monoclinic manganese metavanadate(001) surface, O-terminated, with V beneath by r2SCAN+U => perpendicular relaxation of the outermost oxygen atoms away from the slab's central plane 0.13 angstrom
BiSeTe(10-1) surface (C2/m), Te-terminated, with Bi beneath by r2SCAN+rVV10 => perpendicular relaxation of the outermost tellurium atoms away from the slab's central plane -0.43 angstrom
F4NO3RbTe(100) surface (P-1), O-terminated, with O, half a plane of N2F4 and Rb beneath by r2SCAN => perpendicular relaxation of the outermost oxygen atoms away from the slab's central plane -0.13 angstrom
HgP2 (Pna21), (100) surface, ending in Hg over P by r2SCAN => perpendicular relaxation of the outermost mercury atoms away from the slab's central plane -0.49 angstrom
bismuth oxysulfide (Bi2O2S) (Pnnm), (010) face, terminated by half a plane of S, with Bi beneath by r2SCAN => perpendicular relaxation of the outermost sulfur atoms away from the slab's central plane -0.32 angstrom
Ba2Li3N4Nb(10-1) surface (C2/c), Ba-terminated, with N beneath by r2SCAN => perpendicular relaxation of the outermost barium atoms away from the slab's central plane -0.10 angstrom
FeNi(20-1) surface (C2/m), Fe-terminated, with Ni beneath by r2SCAN => perpendicular relaxation of the outermost iron atoms away from the slab's central plane -0.17 angstrom
bismuth diselenide (BiSe2) (C2/m), (20-3) face, Se-terminated, with Se and Se beneath by r2SCAN+rVV10 => perpendicular relaxation of the outermost selenium atoms away from the slab's central plane -0.19 angstrom